According to r2SCAN meta-GGA, AlBaCa2 (space group P4mm) has an electrons per atom (filled shells, Ba 5p) of 6.0, a band centre from the Fermi level (filled shells, Ba 5p) of -14.25 eV, an electrons per atom (filled shells, Al 3p) of 3.0 and a band centre from the Fermi level (filled shells, Al 3p) of -1.15 eV.
At the r2SCAN meta-GGA level, AsB4N2P (space group P3m1) (remark: without LO-TO splitting) shows a highest zone-center phonon frequency of 1002 cm-1.
According to HSE06 hybrid DFT, diffusion of interstitial S in diamond-cubic C (charge state 0) has a migration barrier (in all three dimensions) of 3.87 eV.
At the r2SCAN meta-GGA level, a (100) slab of cubic perovskite NbO3Sr (top layer half a plane of SrO, then NbO2) shows a tensile surface stress averaged over directions of 0.9 N/m.